{"formula": "Li2InGaS3Se", "sg": "P1", "xc": "RS-DDH", "computed VBM–CBM gap [eV]": 3.8}